* tetragonal ZnSn3O4 (space group P4mm, tetragonal): PET-OMAD-S+D3(BJ) (machine-learned potential) conventional cell volume 126.1 Å³, number of formula units Z 1
* tetragonal Cu5Sn4 (space group I4/mmm, tetragonal): PET-MAD-S 1.6 (machine-learned potential) conventional cell volume 315.0 Å³, number of formula units Z 2
* CaCd15Ge15SiAs32 (space group P1): HSEsol conventional cell volume (Z = 1) 1587 Å³, volume per atom 24.80 Å³
* orthorhombic CoAlCrS4 (space group Imma, orthorhombic): r²SCAN conventional cell volume (Z = 4) 490.6 Å³
* InHfPSe6 (space group P21/c): r2SCAN+rVV10 conventional cell volume 1007 Å³, number of formula units Z 4
* La2ScAlO6 (space group I4/m): GGA-PBE conventional cell volume 246.2 Å³, number of atoms in the cell 20
* trigonal KGeO6I (space group P312, trigonal): r2SCAN+rVV10 conventional cell volume (Z = 1) 129.8 Å³
* Fe3GePo2 (space group P63/mmc): r²SCAN conventional cell volume (12 atoms) 253.2 Å³
* Sr2NpO5 (space group C2/c): r²SCAN conventional cell volume 513.6 Å³, number of formula units Z 4, volume per atom 16.05 Å³
* trigonal RbCsCd2As2 (space group P-3m1, trigonal): SevenNet-l3i5 (machine-learned potential) conventional cell volume 214.7 Å³, number of formula units Z 1, volume per atom 35.78 Å³
* Tl5AmS4 (space group C2/m): r2SCAN+rVV10 conventional cell volume (Z = 2) 572.2 Å³, volume per atom 28.61 Å³
* Ba2BiI (space group R-3m): r2SCAN+rVV10 conventional cell volume (hexagonal axes, 12 atoms) 553.0 Å³
* trigonal BeZn5Te6 (space group P3m1, trigonal): r²SCAN conventional cell volume (12 atoms) 331.4 Å³, volume per atom 27.61 Å³
* InAl5Se5S (space group Cm): r2SCAN+D3(BJ) conventional cell volume (24 atoms) 601.0 Å³
* monoclinic K2Li3FeO4 (space group P2_1/c, monoclinic): r2SCAN+U conventional cell volume 496.0 Å³, number of formula units Z 4
* trigonal TaMoSi2C4 (space group P3m1, trigonal): PET-OMat-S (machine-learned potential) conventional cell volume 95.96 Å³, number of formula units Z 1
* MgZrO3 (space group R-3): r²SCAN conventional cell volume (hexagonal axes, 30 atoms) 348.3 Å³
* orthorhombic SrBiO2Cl (space group Cmcm, orthorhombic): r2SCAN+rVV10 conventional cell volume 391.0 Å³, number of formula units Z 4, volume per atom 19.55 Å³
* triclinic CsKGeTe3 (space group P-1, triclinic): r2SCAN+rVV10 conventional cell volume 492.2 Å³, number of atoms in the cell 12
* face-centered cubic Ar: SCAN+rVV10 conventional cell volume 131.6 Å³, number of atoms in the cell 4, volume per atom 32.90 Å³
* orthorhombic V5Fe (space group Cmmm, orthorhombic): GGA-PBEsol conventional cell volume 147.3 Å³, number of formula units Z 2
* tetragonal Ag2GaAlTe4 (space group I-4, tetragonal): r²SCAN conventional cell volume (16 atoms) 491.5 Å³
* Rb5AuO2Se (space group P4/mmm): MACE-MPA-0 (machine-learned potential) conventional cell volume (9 atoms) 297.1 Å³
* tetragonal LaYCdZn (space group P4mm, tetragonal): N12 conventional cell volume 102.7 Å³, number of formula units Z 1
* AgO2 (space group Cmcm): PBE+D3(BJ) conventional cell volume (12 atoms) 144.0 Å³, volume per atom 12.00 Å³
* Ga3PAs2 (space group I-4m2): GFN1-xTB (tight binding) conventional cell volume (12 atoms) 281.7 Å³
* orthorhombic Ca2Pd4Zn3 (space group Cmce, orthorhombic): r²SCAN conventional cell volume 636.1 Å³, number of atoms in the cell 36, volume per atom 17.67 Å³
* crocoite (PbCrO4): GGA-PBEsol conventional cell volume 347.8 Å³, number of atoms in the cell 24, volume per atom 14.49 Å³
* monoclinic ZrTi3Si2Ge2 (space group Pm, monoclinic): r2SCAN+D3(BJ) conventional cell volume 126.5 Å³, number of formula units Z 1
* orthorhombic Ru3Pt (space group Pmm2, orthorhombic): r²SCAN conventional cell volume 55.91 Å³, number of formula units Z 1
* monoclinic MnFeCoNi (space group P2/m, monoclinic): MEAM (force field) conventional cell volume (4 atoms) 45.97 Å³, volume per atom 11.49 Å³
* tetragonal CsBr2F11 (space group I4/mcm, tetragonal): r²SCAN conventional cell volume 1203 Å³, number of formula units Z 4